ZrN in P6$_3$/mmc | r2SCAN | volume of the conventional unit cell: 48.27 Å³ | number of formula units Z: 2
CdZn3Se4 in Pmm2 | Stillinger-Weber (force field) | unit cell volume: 191.4 Å³ | number of formula units Z: 1
MgYScHfO$_6$ in R3 | HSE06 | unit-cell volume (hexagonal axes): 364.4 Å³ | number of formula units Z: 3
VSeS in Pm | r2SCAN+D3(BJ) | unit cell volume (Z = 4): 225.5 Å³ | volume per atom: 18.79 Å³
Ta$_2$VO$_6$ in Cm | MACE-MPA-0 (machine-learned potential) | volume of the conventional unit cell (Z = 4): 433.3 Å³
Y2ScAl2 in P4/mbm | r2SCAN | unit cell volume: 252.7 Å³ | number of atoms in the cell: 10
Te in Im-3m | PBE | unit cell volume (2 atoms): 57.10 Å³ | volume per atom: 28.55 Å³
hexagonal diamond Si in P6$_3$/mmc | r2SCAN | volume of the conventional unit cell (4 atoms): 80.88 Å³